Computed values

Calculations on HgZn3SeTe3 in #38 with Stillinger-Weber (force field) yield a conventional cell volume (16 atoms) of 448.9 Å³ and a volume per atom of 28.06 Å³.

With r2SCAN meta-GGA, we obtain for LaPt2 in Cmmm a conventional cell volume (6 atoms) of 137.6 Å³.

Calculations on U5Si2PO in #63 with r2SCAN meta-GGA yield a conventional cell volume of 712.1 Å³ and a number of formula units Z of 4.

With r2SCAN meta-GGA, we obtain for CrB-type niobium monoboride a conventional cell volume of 91.36 Å³ and a number of formula units Z of 4.